Computed values

r2SCAN gives MgScGaS4 in Imma, orthorhombic a CBM effective mass of 0.25 m₀.